Calculated properties

KHfCl14 (P1) was studied in r²SCAN+rVV10, where its cohesive energy including spin-orbit coupling equals 2.57 eV/atom. Within r²SCAN, monoclinic HfSc₂Li₂S₆ (C2/m, no. 12) is found to have a cohesive energy including spin-orbit coupling of 5.12 eV/atom.